First-principles data

1. AlPO4 (aluminium orthophosphate) [P21], p-type carriers: r2SCAN + spin-orbit coupling peak thermoelectric power factor per relaxation time at 300 K 13 ×10¹⁰ W/(m K² s), peak thermoelectric power factor per relaxation time at 600 K 24 ×10¹⁰ W/(m K² s), peak thermoelectric power factor per relaxation time at 900 K 28 ×10¹⁰ W/(m K² s)
2. Tl2AsHS4 [P1]: r2SCAN+rVV10 EFG Vzz (As) 7.58 ×10²¹ V/m², As quadrupolar asymmetry parameter ηQ 0.16, modulus of the arsenic nuclear quadrupole coupling e²Qq/h 57.0 MHz, maximum arsenic nuclear quadrupole resonance (NQR) frequency 28.6 MHz, EFG Vzz (H) 1.94 ×10²¹ V/m², H quadrupolar asymmetry parameter ηQ 0.11
3. C15 LaPt2: r2SCAN bulk modulus K 156 GPa
4. hexagonal GaN(11-20)/TiO2(112) [I41/amd] interface: r2SCAN+rVV10 work of separation 1.98 J/m2, shortest nearest-neighbour distance across the interface 1.85 angstrom, interface dipole -0.856 eV
5. Fr2SnCl4 [I4/mmm]: HISS (remark: without LO-TO splitting) highest Γ-point phonon frequency 188 cm-1
6. anti-K2NiF4-type Ca4Sb2O, p-type carriers: HSE06 + spin-orbit coupling S at carrier concentration 1e+18 cm⁻³ and T = 300 K 424 uV/K, S at carrier concentration 1e+19 cm⁻³ and T = 300 K 232 uV/K, S at carrier concentration 1e+20 cm⁻³ and T = 300 K 82 uV/K, S at carrier concentration 1e+21 cm⁻³ and T = 300 K 21 uV/K
7. Zr2Si2TeSe [P4mm]: r2SCAN+rVV10 mass per unit volume 6.02 g/cm3, decomposition energy (negative if stable) 8 meV atom⁻¹, cohesive energy (E_coh) 5.52 eV atom⁻¹, density of states at the Fermi level 0.12 per eV per atom
8. Y2ScRh3 [P4/mmm]: r2SCAN single-crystal elastic constant C11 183 GPa, single-crystal elastic constant C12 86.7 GPa, single-crystal elastic constant C13 106 GPa, single-crystal elastic constant C33 174 GPa, single-crystal elastic constant C44 41.6 GPa, single-crystal elastic constant C66 39.7 GPa